Ru₄SrAs₁₂ skutterudite was studied in r2SCAN meta-GGA (remark: metallic, and in good metals electrons carry most of the heat), where its bulk over shear modulus equals 1.69, its longitudinal sound speed equals 5.65 km/s, its transverse sound speed equals 3.25 km/s, its mean sound speed equals 3.61 km/s, its Debye temperature equals 407 K and its minimum lattice thermal conductivity equals 0.97 W/(m K).
pyrite-type RuS₂ [No. 205] was studied in r2SCAN meta-GGA, where its bulk over shear modulus equals 1.39, its longitudinal sound speed equals 7.64 km/s, its transverse sound speed equals 4.64 km/s, its mean sound speed equals 5.12 km/s, its Debye temperature equals 620 K and its minimum lattice thermal conductivity equals 1.6 W/(m K).
SrLaAl [Cmcm] was studied in r2SCAN meta-GGA (remark: metallic, and in good metals electrons carry most of the heat), where its bulk over shear modulus equals 1.43, its longitudinal sound speed equals 3.52 km/s, its transverse sound speed equals 2.12 km/s, its mean sound speed equals 2.34 km/s, its Debye temperature equals 206 K and its minimum lattice thermal conductivity equals 0.38 W/(m K).
Within r2SCAN meta-GGA, Rh₅TiSc₄ [No. 123] (remark: metallic, and in good metals electrons carry most of the heat) is found to have a bulk over shear modulus of 3.07, a longitudinal sound speed of 5.41 km/s, a transverse sound speed of 2.58 km/s, a mean sound speed of 2.90 km/s, a Debye temperature of 341 K and a minimum lattice thermal conductivity of 0.92 W/(m K).
Within r2SCAN meta-GGA, MgPt2In2 [Pmmn] (remark: metallic, and in good metals electrons carry most of the heat) is found to have a bulk over shear modulus of 4.52, a longitudinal sound speed of 3.66 km/s, a transverse sound speed of 1.51 km/s, a mean sound speed of 1.71 km/s, a Debye temperature of 190 K and a minimum lattice thermal conductivity of 0.51 W/(m K).
La₃GeS₂ [No. 71] was studied in r2SCAN+rVV10 (remark: metallic, and in good metals electrons carry most of the heat), where its bulk over shear modulus equals 1.71, its longitudinal sound speed equals 4.85 km/s, its transverse sound speed equals 2.78 km/s, its mean sound speed equals 3.09 km/s, its Debye temperature equals 306 K and its minimum lattice thermal conductivity equals 0.64 W/(m K).
Within r2SCAN meta-GGA, Sn₇YLa₂ [No. 65] (remark: metallic, and in good metals electrons carry most of the heat) is found to have a bulk over shear modulus of 1.92, a longitudinal sound speed of 3.75 km/s, a transverse sound speed of 2.08 km/s, a mean sound speed of 2.31 km/s, a Debye temperature of 226 K and a minimum lattice thermal conductivity of 0.47 W/(m K).
Within r2SCAN meta-GGA, Cr₂ZnBaO₈ [No. 148] is found to have a bulk over shear modulus of 1.77, a longitudinal sound speed of 4.66 km/s, a transverse sound speed of 2.64 km/s, a mean sound speed of 2.94 km/s, a Debye temperature of 369 K and a minimum lattice thermal conductivity of 0.98 W/(m K).
Co₂CuF₉ [No. 5] was studied in r2SCAN+U, where its bulk over shear modulus equals 2.17, its longitudinal sound speed equals 6.82 km/s, its transverse sound speed equals 3.64 km/s, its mean sound speed equals 4.07 km/s, its Debye temperature equals 509 K and its minimum lattice thermal conductivity equals 1.4 W/(m K).
AgPdCaSr [No. 38] was studied in r2SCAN meta-GGA (remark: metallic, and in good metals electrons carry most of the heat), where its bulk over shear modulus equals 2.18, its longitudinal sound speed equals 3.54 km/s, its transverse sound speed equals 1.89 km/s, its mean sound speed equals 2.11 km/s, its Debye temperature equals 209 K and its minimum lattice thermal conductivity equals 0.45 W/(m K).
Within r2SCAN meta-GGA, MnWB [No. 62] (remark: metallic, and in good metals electrons carry most of the heat) is found to have a bulk over shear modulus of 1.51, a longitudinal sound speed of 6.67 km/s, a transverse sound speed of 3.96 km/s, a mean sound speed of 4.38 km/s, a Debye temperature of 593 K and a minimum lattice thermal conductivity of 1.7 W/(m K).
Sn₂Ir₂Ba [No. 129] was studied in r2SCAN meta-GGA (remark: metallic, and in good metals electrons carry most of the heat), where its bulk over shear modulus equals 2.91, its longitudinal sound speed equals 3.76 km/s, its transverse sound speed equals 1.83 km/s, its mean sound speed equals 2.05 km/s, its Debye temperature equals 214 K and its minimum lattice thermal conductivity equals 0.51 W/(m K).
Within r2SCAN meta-GGA, HfCu [P4/nmm] (remark: metallic, and in good metals electrons carry most of the heat) is found to have a bulk over shear modulus of 2.33, a longitudinal sound speed of 4.21 km/s, a transverse sound speed of 2.20 km/s, a mean sound speed of 2.46 km/s, a Debye temperature of 287 K and a minimum lattice thermal conductivity of 0.73 W/(m K).
Within r2SCAN meta-GGA, CuZrAs₂ [No. 129] (remark: metallic, and in good metals electrons carry most of the heat) is found to have a bulk over shear modulus of 2.33, a longitudinal sound speed of 5.05 km/s, a transverse sound speed of 2.64 km/s, a mean sound speed of 2.95 km/s, a Debye temperature of 342 K and a minimum lattice thermal conductivity of 0.87 W/(m K).
Within r2SCAN+U, CaMn2O4-type Mn₃O₄ is found to have a bulk over shear modulus of 2.40, a longitudinal sound speed of 6.82 km/s, a transverse sound speed of 3.53 km/s, a mean sound speed of 3.95 km/s, a Debye temperature of 542 K and a minimum lattice thermal conductivity of 1.6 W/(m K).
Within r2SCAN+U, MoTaZn₂O₆ [No. 11] is found to have a bulk over shear modulus of 2.35, a longitudinal sound speed of 6.37 km/s, a transverse sound speed of 3.32 km/s, a mean sound speed of 3.71 km/s, a Debye temperature of 498 K and a minimum lattice thermal conductivity of 1.5 W/(m K).